DFT results

1. Pt3CuAu2 in P-3m1: r2SCAN shear modulus μ 53.0 GPa, Young's modulus (Y) 147 GPa, transverse contraction ratio 0.38, ρ 18.7 g/cm3, bulk modulus −V(∂P/∂V) 211 GPa, universal elastic anisotropy index 1.4